Simulation summary

Calculations on amorphous ZrO2–TiO2 (70 mol% ZrO2, 30 mol% TiO2) with r²SCAN+rVV10 (remark: a learned potential made the glass) yield a density ρ of 5.095 g/cm^3, a Young's modulus (Y) of 144.249 GPa, a mean cation coordination number of 6.350, a mean bond distance of 2.084 Å and an energy of formation ΔEf of -3.558 eV per atom.

With DFT-r2SCAN, we obtain for Ru3NbC (Pm-3m) a density ρ of 10.36 g/cm^3, a cohesion energy of 6.64 eV per atom and a total DOS at the Fermi energy of 0.701 per eV per atom.

Calculations on Zr5Hf3N8 (R-3m) with DFT-r2SCAN yield a density ρ of 9.63 g/cm^3, an E_hull (compound itself excluded from the hull) of 41 meV per atom, a cohesion energy of 7.29 eV per atom and a total DOS at the Fermi energy of 0.30 per eV per atom.

With r²SCAN+rVV10, we obtain for amorphous Ge10Sb36Te54 (at.%) (remark: a learned potential made the glass) a density ρ of 5.78 g/cm^3.

Calculations on amorphous Ni57Zn43 with DFT-r2SCAN (remark: a learned potential made the glass) yield a density ρ of 8.622 g/cm^3, an average coordination number of 12.076, a mean bond distance of 2.537 Å and an energy of formation ΔEf of -0.058 eV per atom.

Calculations on Ge2SbAsSe2 (P3m1) with r²SCAN+rVV10 yield a density ρ of 5.70 g/cm^3, an E_hull (compound itself excluded from the hull) of 51 meV per atom, a cohesion energy of 3.36 eV per atom and a total DOS at the Fermi energy of 0.05 per eV per atom.

Calculations on Ni50W24Ta14B12 glass (at.%) with DFT-r2SCAN (remark: a learned potential made the glass) yield a density ρ of 13.4 g/cm^3.

With a learned potential, we obtain for amorphous (SiO2)0.621(La2O3)0.221(Y2O3)0.083(Al2O3)0.076 a density ρ of 4.172 g/cm^3, a total atomic number density of 69.628 atoms/nm³ and a mean cation coordination number of 5.362.